## Pm-3m LaPd3(111) on P63/m Ba4Ta2O9(0001)
r2SCAN+rVV10 results
shortest distance across the interface: 2.57 Å
interface dipole Δ: 3.18 eV

## trigonal PtSe2(0001)/trigonal BaMg2Bi2(0001) interface
r2SCAN+rVV10 results
shortest distance across the interface: 2.73 Å

## trigonal GaAsO4(0001)/rhombohedral NaNO3(0001) interface
r2SCAN+rVV10 results
shortest distance across the interface: 1.95 Å

## cubic CoSi2(110)/orthorhombic YFeO3(100) interface
r2SCAN+rVV10 results
shortest distance across the interface: 1.68 Å
interface dipole Δ: 0.72 eV

## hexagonal AuSn(0001)/α-Bi2Ti4O11(100) interface
r2SCAN+rVV10 results
shortest distance across the interface: 2.31 Å
interface dipole Δ: 0.43 eV

## tetragonal CuAl2(101)/orthorhombic CuSbS2(001) interface
r2SCAN+rVV10 results
shortest distance across the interface: 2.28 Å
interface dipole Δ: 0.102 eV

## P63/mcm Ta5N6(0001) on F-43m AlSb(111)A, fit 2
r2SCAN+rVV10 results
shortest distance across the interface: 2.04 Å
interface dipole Δ: 0.701 eV

## Cmcm YGe3(010) on Fm-3m La(110)
r2SCAN+rVV10 results
shortest distance across the interface: 2.94 Å
contact potential Vc: 2.22 eV

## Pa-3 PdSb2(111) on P63/mmc MoTe2(0001)
r2SCAN+rVV10 results
shortest distance across the interface: 2.68 Å

## Fm-3m Co2FeGa(110) on R-3 CaSnO3(10-14)
r2SCAN+rVV10 results
shortest distance across the interface: 1.99 Å
interface dipole Δ: 0.48 eV

## cubic ScAs(100)/cubic Ge(100) interface
r2SCAN+rVV10 results
shortest distance across the interface: 2.62 Å
interface dipole Δ: -0.43 eV

## tetragonal CoPt(100)/half-Heusler TmNiSb(110) interface
r2SCAN+rVV10 results
shortest distance across the interface: 2.58 Å
interface dipole Δ: 1.17 eV

## P63/mmc TiSe(10-10) on P-3m1 HfSe2(0001)
r2SCAN+rVV10 results
shortest distance across the interface: 3.38 Å
interface dipole Δ: -1.07 eV

## cubic BN(100)/tetragonal BiOCl(001) interface
r2SCAN+rVV10 results
shortest distance across the interface: 2.86 Å
interface dipole Δ: 0.126 eV

## Pm-3m HfIr3(110) on Cc Cu2GeSe3(010)
r2SCAN+rVV10 results
shortest distance across the interface: 2.38 Å
interface dipole Δ: -0.05 eV

## tetragonal NbP(101)/trigonal La2O2Se(01-11) interface
r2SCAN+rVV10 results
shortest distance across the interface: 2.11 Å
interface dipole Δ: 1.59 eV

## orthorhombic SrSn(111)/monoclinic SrAl4O7(110) interface
r2SCAN+rVV10 results
shortest distance across the interface: 2.34 Å
interface dipole Δ: 0.78 eV

## tetragonal Ni3P(110)/monoclinic Zn2V2O7(110) interface, coincidence cell 2
r2SCAN+rVV10 results
shortest distance across the interface: 1.92 Å
interface dipole Δ: -0.597 eV

## orthorhombic LaRh(010)/hexagonal MoTe2(0001) interface
r2SCAN+rVV10 results
shortest distance across the interface: 2.69 Å
interface dipole Δ: -1.50 eV

## orthorhombic CrB(010)/rock-salt MgO(100) interface
r2SCAN+rVV10 results
shortest distance across the interface: 2.09 Å
interface dipole Δ: 1.96 eV

## tetragonal NbP(001)/cubic LuRh2(100) interface
r2SCAN+rVV10 results
shortest distance across the interface: 2.45 Å

## P21/c MoO2(010) on P63/mmc LiO(0001)
r2SCAN+rVV10 results
shortest distance across the interface: 1.86 Å
interface dipole Δ: 3.23 eV

## fcc Ac(111)/orthorhombic BeSiN2(010) interface
r2SCAN+rVV10 results
shortest distance across the interface: 2.44 Å
interface dipole Δ: -1.28 eV

## tetragonal TiGa3(101)/cubic PbTe(100) interface
r2SCAN+rVV10 results
shortest distance across the interface: 2.63 Å